DFT results

* orthorhombic MnTaV2O8 in No. 65: r²SCAN+U VBM offset between the two spin channels 1.02 eV, onset of opposite-spin states above the bottom of the conduction band 1.03 eV
* BaCuAs in P63/mmc, (0001) surface, ending in half a plane of Ba over CuAs: r²SCAN+rVV10 electron work function 1.79 eV
* monoclinic Ag2ZnSiS4 in No. 7, neutral Si vacancy, in the silicon-rich limit: r2SCAN defect formation enthalpy ΔHf 4.93 eV
* W2MoAl in Ama2: r2SCAN elastic stiffness C44 182 GPa, elastic stiffness C55 122 GPa, elastic stiffness C66 122 GPa
* tetragonal TcCoGe4 in No. 140, (211) surface plane, non-spin-polarized: r2SCAN surface energy γ 0.92 J/m²
* double-layer CrTe2: r²SCAN+rVV10 (remark: this method failed a lab check: work of separation) interlayer separation energy 0.509 J/m²
* NaH2AsO4·H2O in P21/m: r²SCAN+rVV10 B/G 2.23, compressional wave velocity 4.67 km/s, S-wave velocity VS 2.47 km/s, average sound speed v_avg 2.77 km/s, Debye temperature (ΘD) 382 K, minimum lattice contribution to the thermal conductivity 1.2 W m⁻¹ K⁻¹
* SrCaPtAl in R3m: r²SCAN+rVV10 cell volume per atom 31.2 Å3/atom
* Zr3Tc in Immm: r2SCAN technetium electric field gradient (Vzz) 7.93 ×10²¹ V/m², Tc-site field-gradient asymmetry parameter 0.12, magnitude of CQ(Tc) 24.7 MHz, highest Tc NQR frequency 4.12 MHz
* Bi2OS2 in Cmc21: r2SCAN dE_g/dP 5.0 meV/GPa, calculated change in band gap per unit volumetric strain -0.23 eV, calculated change in the smallest direct energy gap per unit volumetric strain 0.78 eV, bulk modulus B 45.3 GPa
* hexagonal PdCd2Ga in No. 194: r2SCAN imaginary dielectric function ε2 (interband only) at 3 eV 12, imaginary dielectric function ε2 (interband only) at 5 eV 5.1
* tetragonal Ta9VO25 in No. 82, (120) surface plane, O termination above O, O and O: r2SCAN surface energy γ 1.46 J/m²